Simulation summary

tetragonal Fe<sub>5</sub>B<sub>3</sub> (#140)
functional: r2SCAN
unit-cell volume (Z = 4): 286.7 Å³
volume per atom: 8.960 Å³

Ca4FeO5 (C2/m)
functional: r2SCAN+U+rVV10
unit-cell volume: 258.2 Å³
number of formula units Z: 2
volume per atom: 12.91 Å³

tetragonal Y<sub>3</sub>Sc<sub>2</sub>AlN<sub>6</sub> (#123)
functional: HSE12
cell volume: 151.7 Å³
number of formula units Z: 1

monoclinic Zr<sub>2</sub>SiN<sub>4</sub> (#9)
functional: PBE
conventional cell volume: 339.6 Å³
number of formula units Z: 4
volume per atom: 12.13 Å³

monoclinic GeSi<sub>5</sub>N<sub>8</sub> (#6)
functional: PET-MAD-S 1.6 (machine-learned potential)
volume of the conventional unit cell (14 atoms): 149.7 Å³

trigonal ZrMoC (#157)
functional: PBEsol
unit-cell volume: 126.2 Å³
number of formula units Z: 3

orthorhombic TaNb<sub>2</sub>Ge<sub>6</sub> (#21)
functional: r2SCAN+SOC
volume of the unit cell (Z = 2): 290.0 Å³

rhombohedral MgLaAg<sub>2</sub> (#166)
functional: mBEEF
unit cell volume (hexagonal axes, 12 atoms): 287.7 Å³

fluorite-type PtSn<sub>2</sub>
functional: WC
unit-cell volume: 269.3 Å³
number of formula units Z: 4

Ca4HgSe5 (R3m)
functional: r2SCAN+rVV10
conventional cell volume (hexagonal axes): 1008 Å³
number of formula units Z: 3

tetragonal BaSrZrTaO<sub>6</sub> (#131)
functional: SevenNet-0 (machine-learned potential)
unit cell volume: 288.6 Å³
number of atoms in the cell: 20

rutile-type tungsten(IV) oxide
functional: PBEsol
cell volume V (Z = 2): 65.06 Å³

rock-salt InN (Fm-3m)
functional: GFN1-xTB (tight binding)
unit cell volume (8 atoms): 114.6 Å³

CsKLi2Se2 (P4mm)
functional: LDA
cell volume V (6 atoms): 150.8 Å³

orthorhombic PtRh<sub>3</sub> (#25)
functional: HSE12s
cell volume (Z = 1): 55.84 Å³

cubic MgHf<sub>2</sub>In (#225)
functional: LDA
unit cell volume: 319.5 Å³
number of formula units Z: 4
volume per atom: 19.97 Å³

Zn2Sn2C3 (R3m)
functional: PBEsol
cell volume (hexagonal axes): 301.0 Å³
number of formula units Z: 3
volume per atom: 14.33 Å³

rhombohedral SrCa<sub>3</sub>Al<sub>6</sub>O<sub>12</sub> (#160)
functional: r2SCAN
unit cell volume (hexagonal axes): 1118 Å³
number of formula units Z: 3

Ga4AsSb3 (Pmm2)
functional: r2SCAN
conventional cell volume: 217.8 Å³
number of formula units Z: 1

tetragonal Sr<sub>2</sub>TiNbO<sub>6</sub> (#123)
functional: PBEsol
volume of the unit cell (Z = 1): 124.4 Å³

cubic Zr<sub>3</sub>Rh (#223)
functional: MS-B86bl
volume of the conventional unit cell (Z = 2): 158.9 Å³

orthorhombic Sr<sub>3</sub>BiMn<sub>3</sub>N<sub>3</sub> (#69)
functional: r2SCAN
unit cell volume (80 atoms): 1540 Å³

Hg₄SSeTe₂ (P3m1)
functional: Stillinger-Weber (force field)
cell volume V: 239.3 Å³
number of formula units Z: 1

fluorite-type lanthanum dihydride
functional: LDA
volume of the conventional unit cell (Z = 4): 171.6 Å³

Mg4Ce2PtNi (Pm)
functional: PBEsol
unit-cell volume: 169.3 Å³
number of atoms in the cell: 8

Pd (Fm-3m)
functional: MACE-MPA-0 (machine-learned potential)
cell volume: 62.08 Å³
number of atoms in the cell: 4

tetragonal zinc aluminum sulfide (ZnAl<sub>2</sub>S<sub>4</sub>) (#111)
functional: HSE06
unit cell volume: 145.3 Å³
number of atoms in the cell: 7

trigonal CdHgZn<sub>4</sub>S<sub>6</sub> (#156)
functional: MS0
cell volume (12 atoms): 260.5 Å³
volume per atom: 21.71 Å³

tetragonal RbCuC<sub>2</sub> (#131)
functional: r2SCAN
cell volume: 199.7 Å³
number of formula units Z: 2

trigonal TaNbP<sub>2</sub> (#156)
functional: r2SCAN
unit-cell volume: 236.9 Å³
number of formula units Z: 3
volume per atom: 19.74 Å³

monoclinic YLuCl<sub>2</sub>Br<sub>4</sub> (#5)
functional: optB88-vdW
cell volume (16 atoms): 511.3 Å³

orthorhombic AcAg<sub>2</sub>BS<sub>4</sub> (#23)
functional: PBEsol
cell volume V (Z = 2): 309.4 Å³
volume per atom: 19.34 Å³